First-principles data

[r²SCAN] Pd2DyGe2 [I4/mmm]: superconducting gap without 4f moments = 0.16 meV, gap spread without 4f moments = 50 %, London penetration depth without 4f moments = 44 nm, coherence length without 4f moments = 590 nm, Sommerfeld coefficient with phonon enhancement = 7.9 mJ/(K² mol of formula units), states of both spins at Fermi level = 0.44 per eV per atom